Formula  Space group  Case  Functional  Result
tetragonal TiAlLiSe₄  #82  -  PBEsol+DMFT  largest lasting moment of a d shell in the paramagnet 0.000 μB; largest instantaneous moment of a d shell 1.476 μB
rhombohedral MoCu₂Br₆  #148  -1.2% (0001) biaxial strain  PBEsol+DMFT  largest lasting moment of a d shell in the paramagnet 2.100 μB; largest instantaneous moment of a d shell 2.586 μB
tetragonal Cd₂ZnV  #123  -  PBEsol+DMFT  largest lasting moment of a d shell in the paramagnet 3.270 μB; largest instantaneous moment of a d shell 3.578 μB
1T-VS₂  -  [112̄0], [0001] shear strain component = +3.38%  PBEsol+DMFT  largest lasting moment of a d shell in the paramagnet 0.452 μB; largest instantaneous moment of a d shell 1.836 μB; mass enhancement of the quasiparticles 1.439
tetragonal TiTe₃  #123  -1% (110) biaxial strain  PBEsol+DMFT  largest lasting moment of a d shell in the paramagnet 1.961 μB; largest instantaneous moment of a d shell 2.238 μB
tetragonal GaNi₃Co₄  #139  -1% (001) biaxial strain  PBEsol+DMFT  largest lasting moment of a d shell in the paramagnet 0.849 μB; largest instantaneous moment of a d shell 1.605 μB; mass enhancement of the quasiparticles 2.262
tetragonal NiAu₄  #139  -  PBEsol+DMFT  largest lasting moment of a d shell in the paramagnet 0.324 μB; largest instantaneous moment of a d shell 1.001 μB; mass enhancement of the quasiparticles 1.736
cubic Ir₃Cr  #221  [110], [001] shear strain component = +1.5%  PBEsol+DMFT  largest lasting moment of a d shell in the paramagnet 0.976 μB; largest instantaneous moment of a d shell 2.245 μB; mass enhancement of the quasiparticles 1.686